First-principles data

Calculations on SnLiRbCl₆ (P312, #149) (+1.6% biaxial strain in the (0001) plane, other dimensions held) with r2SCAN yield an E_strained − E_unstrained of 1.799 meV/atom and a mean biaxial stress (tension positive) of 0.570 GPa.

With r2SCAN+D4, we obtain for YAsTe (Pnma, #62) an E_f of -1.38 eV per atom.

Calculations on 1T-SnSe2 (P-3m1) (temperature: 300, bands: hse06, carriers: electrons, doping: 19) with strained cells' stresses (r2SCAN+rVV10) yield an AMSET input longitudinal modulus of 59 GPa.

With r2SCAN, we obtain for Sc₄SbN₂S (P6̄m2, #187) a width of the hyperbolic region of 0.37 eV and an average interband contribution to Im(ε) in the 800–2500 nm range of 30.

With r2SCAN, we obtain for manganese mononitride (MnN) (C2/m, #12) a Mn 3d PDOS per atom integrated over occupied states of 5.2, a mean energy of the filled manganese 3d states measured from the Fermi level of -3.50 eV, a N 2p PDOS per atom integrated over occupied states of 4.4 and a mean energy of the filled nitrogen 2p states measured from the Fermi level of -4.85 eV.

With r2SCAN+rVV10, we obtain for Pt(111)/Zr-terminated SrZrO₃(101) an interfacial separation of 2.09 Å.

With r2SCAN+rVV10, we obtain for GaSr₂O₃Br (P4/nmm, #129) an average Bader volume of Sr of 16.4 Å³, an average Bader volume of Ga of 7.7 Å³, an average Bader volume of O of 13.8 Å³ and an average Bader volume of Br of 33.7 Å³.

Calculations on PaCoPbO₅ (C2/c, #15) with HSE06 yield a highest Co on-site moment magnitude within atom-centered spheres of 2.93 μB and a highest O on-site moment magnitude within atom-centered spheres of 0.17 μB.

Calculations on cubic CoSi₂(111) covered by tetragonal CoSn₂(100) with r2SCAN+rVV10 yield an ideal work of separation of 1.84 J/m², a shortest nearest-neighbor distance across the interface of 2.38 Å and an interfacial contact potential of -0.85 eV.

Calculations on GaScCaS₄ (Imma, #74) with r2SCAN yield an rms displacement of Ca along the a axis at 298 K of 0.093 Å, a root-mean-square displacement of calcium atoms along b at 298 K of 0.097 Å, a root-mean-square displacement of calcium along the c axis at 298 K of 0.098 Å, an rms displacement of Sc along the a axis at 298 K of 0.097 Å, a root-mean-square displacement of scandium atoms along b at 298 K of 0.089 Å and a root-mean-square displacement of scandium along the c axis at 298 K of 0.086 Å.

With SevenNet-l3i5+D3(BJ) (machine-learned potential), we obtain for an atomically thin sheet of GaSF (P3m1, #156) (2 layers) an energy of cleavage of 0.53 J/m².

With r2SCAN, we obtain for PdGeF₆ (P3̄1c, #163) a root-mean-square displacement of palladium along the c axis at 298 K of 0.082 Å, a root mean square atomic displacement (Pd, ⊥ c, 298 K) of 0.084 Å, a root-mean-square displacement of germanium along the c axis at 298 K of 0.074 Å, a root mean square atomic displacement (Ge, ⊥ c, 298 K) of 0.077 Å, a root-mean-square displacement of fluorine along the c axis at 298 K of 0.110 Å and a root mean square atomic displacement (F, ⊥ c, 298 K) of 0.105 Å.

With HSE06, we obtain for Rb₃VO₈C (Cm, #8) a calculated minimum direct energy gap of 4.23 eV and a calculated band gap with SOC of 4.13 eV.

Calculations on NbSi (Pm3̄m, #221) with MACE-MPA-0 (machine-learned potential) yield an average volume per atom of 16.4 A^3/atom.

Calculations on Ta₅Ge₃ (I4/mcm, #140) (at 300 K) with r2SCAN yield a cubic-to-harmonic force ratio in percent at classical thermal displacements of 11, a percent of heat-carrying phonon scattering due to four-phonon processes of 4 and a percentage of κ_lat carried by phonon coherences of 2.

Calculations on ordered W₀.₅Mo₀.₅TeS (P6̄m2, #187) with r2SCAN+rVV10 yield a phonon free energy F_ph(50 K) of 39 meV/atom, a phonon free energy F_ph(100 K) of 36 meV/atom, a phonon free energy F_ph(200 K) of 21 meV/atom, a phonon free energy F_ph(298 K) of -4 meV/atom, a phonon free energy F_ph(600 K) of -123 meV/atom and a phonon free energy F_ph(1000 K) of -340 meV/atom.